Computed values

AlTe2 (C2/m) by r2SCAN+rVV10 -> calculated layer band gap 0.99 eV, calculated layer least direct gap 1.04 eV
rhombohedral Ac₂SnI₂ (R3̄m) by hybrid DFT (HSE06) -> calculated layer band gap 0.76 eV
monoclinic Al₄(P₂S₆)₃ (C2) by hybrid DFT (HSE06) -> calculated layer band gap 3.33 eV
monoclinic YCrBr₆ (C2) by hybrid DFT (HSE06) -> calculated layer band gap 3.36 eV
monoclinic RhSbBr₆ (C2) by r2SCAN+rVV10 -> calculated layer band gap 1.52 eV, calculated layer least direct gap 1.54 eV, calculated layer band gap with spin-orbit coupling 1.46 eV
LuBr2Cl (C2/m) by hybrid DFT (HSE06) -> calculated layer band gap 5.66 eV
tetragonal Ca₃Cu₂O₄I₂ (I4/mmm) by hybrid DFT (HSE06) -> calculated layer band gap 2.15 eV
triclinic ReSeS (P1̄) by hybrid DFT (HSE06) -> calculated layer band gap 1.82 eV